First-principles data

- Ta2RuAu intermetallic in No. 51, (0 0 1) surface plane: r2SCAN (remark: on (001), O next to Ta, H to Au and Ta) r2SCAN H2O* dissociation barrier 0.69 eV, r2SCAN H2O(g) dissociative chemisorption barrier 0.01 eV, r2SCAN energy of H2O fragments coadsorbed on neighboring sites -1.35 eV, r²SCAN transition state energy for dissociative chemisorption of H2O 0.01 eV